mBEEF run on Pb4SSe2Te (R3m) finished: conventional cell volume (hexagonal axes) = 718.7 Å³, number of formula units Z = 3
DFT-r2SCAN run on Al4CuNiRu2 (I4mm) finished: unit cell volume = 205.1 Å³, number of atoms in the cell = 16, volume per atom = 12.82 Å³
r²SCAN+rVV10 run on Bi4InTe7 (P-3m1) finished: cell volume V = 408.4 Å³, number of atoms in the cell = 12
r²SCAN+rVV10 run on Nb4NiP (P4/mcc) finished: unit cell volume = 185.9 Å³, number of formula units Z = 2
DFT-HSE06 run on Sc4PbBaO8 (F-43m) finished: conventional cell volume = 823.2 Å³, number of atoms in the cell = 56, volume per atom = 14.70 Å³
r²SCAN+rVV10 run on RuSnSi2As5 (P-1) finished: conventional cell volume = 367.7 Å³, number of formula units Z = 2, volume per atom = 20.43 Å³
DFT-r2SCAN run on Al11Se16 (P-4m2) finished: unit cell volume (Z = 1) = 586.2 Å³
DFT-PBEsol run on VZnPO6 (Cm) finished: volume of the unit cell = 208.5 Å³, number of atoms in the cell = 18
PET-OMat-S (machine-learned potential) run on MnAl6 (Cmcm) finished: unit cell volume (28 atoms) = 428.1 Å³
DFT-r2SCAN run on AlCdAsS (Pmn2_1) finished: unit cell volume = 190.7 Å³, number of formula units Z = 2
DFT-HSE06 run on HfLu2BaO6 (P2_1) finished: cell volume V = 277.0 Å³, number of formula units Z = 2
DFT-PBE run on Al2ScIn2N5 (R3m) finished: unit cell volume (hexagonal axes) = 406.3 Å³, number of formula units Z = 3
DFT-r2SCAN run on AuPdRbCl4 (P2_1/m) finished: unit cell volume (Z = 2) = 426.3 Å³
WC run on Pd3MgCu2 (P-3m1) finished: unit cell volume (6 atoms) = 84.38 Å³, volume per atom = 14.06 Å³
DFT-r2SCAN run on Ga3PAs2 (P3m1) finished: cell volume V = 131.4 Å³, number of atoms in the cell = 6, volume per atom = 21.90 Å³
revM06 run on hawleyite (CdS) finished: unit cell volume (Z = 4) = 205.5 Å³
SOGGA run on Sn2HgCdCu4Te8 (Amm2) finished: cell volume = 931.9 Å³, number of formula units Z = 2
r²SCAN+rVV10 run on Pb15BiSe16 (Im-3m) finished: unit cell volume = 1849 Å³, number of atoms in the cell = 64
MACE-MPA-0 (machine-learned potential) run on ZrRuNiZn (F-43m) finished: unit cell volume (Z = 4) = 240.5 Å³
DFT-PBEsol run on Ga2Mo2Hf (P4/mbm) finished: conventional cell volume = 158.8 Å³, number of atoms in the cell = 10
DFT-r2SCAN run on Au5Ca (F-43m) finished: unit cell volume (24 atoms) = 473.6 Å³, volume per atom = 19.73 Å³
DFT-r2SCAN run on Sn7Pt8AgS8 (P1) finished: volume of the conventional unit cell = 465.1 Å³, number of formula units Z = 1
SG4 run on RuMo15 (Pm-3m) finished: unit cell volume = 243.8 Å³, number of formula units Z = 1
r²SCAN+rVV10 run on BiAgTeSe (R3m) finished: unit cell volume (hexagonal axes) = 319.6 Å³, number of atoms in the cell = 12